Calculated properties

Calculations on mobile electrons in CuZn2AlSe4 [I-42m] with r2SCAN with spin–orbit coupling yield a Seebeck coefficient (1e+18 cm⁻³ doping, 600 K) of -335 μV/K, a Seebeck coefficient (1e+19 cm⁻³ doping, 600 K) of -155 μV/K and a Seebeck coefficient (1e+20 cm⁻³ doping, 600 K) of -48 μV/K.
Calculations on mobile electrons in CuHg2AlTe4 [Pmn2_1] with HSE06 with spin–orbit coupling yield a Seebeck coefficient (1e+18 cm⁻³ doping, 300 K) of -180 μV/K, a Seebeck coefficient (1e+19 cm⁻³ doping, 300 K) of -59 μV/K and a Seebeck coefficient (1e+20 cm⁻³ doping, 300 K) of -50 μV/K.
With r2SCAN, we obtain for double perovskite Ca2CoReO6 a cell volume per atom of 11.4 Å^3/atom.
Calculations on Hf4LiCu [Cmmm] with LDA (remark: doubtful: it includes the strain energy of another functional's geometry) yield a formation energy from the elements of 0.01 eV/atom.
With r2SCAN, we obtain for K3Na2LiTeO6 [Cc] (remark: signs depend on the cell's orientation) an ionic part of the EO coefficient r53 of -0.77 pm/V, an ionic part of the EO coefficient r11 of -0.41 pm/V, an ionic part of the EO coefficient r31 of -0.39 pm/V, an ionic part of the EO coefficient r51 of 0.34 pm/V, an ionic part of the EO coefficient r42 of 0.36 pm/V and an ionic part of the EO coefficient r21 of -0.13 pm/V.
Calculations on La2Ga2Te2SeS [Pm] with r2SCAN yield a formation energy from the elements of -1.39 eV/atom.
With r2SCAN, we obtain for LiCa2SiN3 [P2_1/c] a highest longitudinal-optic (LO) polar mode frequency of 950 cm⁻¹.
Calculations on Co on Sn's site in In6SnBr8 [R-3] with the study of a defect in HSE06 (with r2SCAN+rVV10's lattice and size correction) yield a HSE06 defect acceptor level above the VBM of 1.74 eV.
Calculations on Bi3ZrNbO9 [P2_1] with r2SCAN yield a bulk modulus B of 68.0 GPa.
Calculations on Ce2Ni3Os [R-3m] with r2SCAN yield an unscreened Drude plasma energy of 3.16 eV, a lowest plasmon excitation energy of 13.67 eV, a localized surface plasmon resonance quality factor −ε1/ε2 at 633 nm of 0.10, an absorptance averaged over the solar spectrum in the opaque limit of 36 %, a visible light transmittance of a 10 nm film of 13 % and a spectral width of the hyperbolic regime of 0.00 eV.
Calculations on the (121) face of orthorhombic perovskite NdCoO3 (no spin) with r2SCAN (remark: 4f levels left out) yield an E_vac − E_VBM of 5.42 eV.
Calculations on electrons in Mg2TiGeN4 [Pmn21] with HSE06 with spin–orbit coupling yield a Seebeck coefficient (1e+18 cm⁻³ doping, 900 K) of -689 μV/K, a Seebeck coefficient (1e+19 cm⁻³ doping, 900 K) of -491 μV/K, a Seebeck coefficient (1e+20 cm⁻³ doping, 900 K) of -296 μV/K and a Seebeck coefficient (1e+21 cm⁻³ doping, 900 K) of -130 μV/K.